Simulation summary

Sr3CaPtO6 in R-3c, at 300 K by r²SCAN => lattice thermal conductivity (a) 4.9 W/(m K), lattice thermal conductivity (b) 4.9 W/(m K), lattice thermal conductivity (c) 7.0 W/(m K)
AgAuI2Cl2 in C2/c by r2SCAN with spin–orbit coupling => valence spin splitting 0.00 meV, valence spin splitting coefficient α 0.00 eV Å, conduction spin splitting 0.00 meV, conduction spin splitting coefficient α 0.00 eV Å
tavorite-type Fe(SO4)F in P-1 by r2SCAN+U => energy above hull 0.0 meV/atom, density 3.33 g/cm³
KBe2(BO3)F2 in R32, p-type carriers by r2SCAN with spin–orbit coupling => Seebeck coefficient at 600 K (doping 1e+18 per cm³) 795 μV/K, Seebeck coefficient at 600 K (doping 1e+19 per cm³) 597 μV/K, Seebeck coefficient at 600 K (doping 1e+20 per cm³) 398 μV/K, Seebeck coefficient at 600 K (doping 1e+21 per cm³) 203 μV/K